Computed values

PBEsol+SOC gives intermetallic Mn2CoIn (space group F-43m) (remark: not the ground state) a total spin moment of 7.93 μB per formula unit. r²SCAN+rVV10 gives the radium actinium manganese sulfide RaAc2MnS5 (space group I4/mcm) a total spin moment of 0.00 μB per formula unit. r2SCAN meta-GGA gives the potassium thallium plutonium oxide K4TlPu3O12 (space group Fmmm) a total spin moment of 0.00 μB per formula unit. r2SCAN meta-GGA predicts that calcium magnesium orthosilicate olivine has a total spin moment of 0.00 μB per formula unit.